{"compound": "Ti7TaN8", "space_group": "Fm-3m", "method": "r2SCAN", "ΔH_f [eV per atom]": -1.84}
{"compound": "Cu2InSn2", "space_group": "C2/c", "method": "r2SCAN", "resistivity × MFP, worst axis [×10⁻¹⁶ Ω m²]": 17.3}
{"compound": "Au4In2Ga", "space_group": "Cmcm", "method": "r2SCAN", "bare conduction-electron plasma energy E_p [eV]": 5.23, "smallest principal Drude plasma energy ħω_p [eV]": 4.59, "energy of the lowest-lying plasmon [eV]": 8.39, "Q_LSP (−ε′/ε″) at 633 nm": 1.1, "solar energy absorption of an opaque layer [%]": 23, "visible light transmittance of a 10 nm film [%]": 24}
{"compound": "Ga4As3Bi", "space_group": "Amm2", "method": "AM05", "ΔH_f [eV per atom]": -0.18}
{"compound": "Pa2PoO7", "space_group": "R-3m", "method": "r²SCAN shifted to the HSE06 gap", "n_∞": 2.36, "optical dielectric constant": 5.57, "n at 589 nm": 2.44, "long-wavelength Δn": 0.048, "birefringence value (Δn) at λ = 589 nm": 0.055, "Abbe number V_d": 23}
{"compound": "Pb2Ge3C", "space_group": "Cm", "system": "at 4 GPa", "method": "MACE-MPA-0 (machine-learned potential)", "lowest q = 0 optical phonon frequency ν_opt (minus sign if imaginary) [cm-1]": 38.36}
{"compound": "La2MnIr3P4", "space_group": "P-4m2", "method": "r2SCAN", "shear modulus μ [GPa]": 73.0, "elastic modulus [GPa]": 189, "Poisson coefficient": 0.29, "density [g cm⁻³]": 9.93, "bulk modulus under hydrostatic loading [GPa]": 153, "universal elastic anisotropy index": 0.12}
{"compound": "Mg2VBr6", "space_group": "P-31m", "method": "r²SCAN+U+rVV10", "V/N [A^3/atom]": 26.2}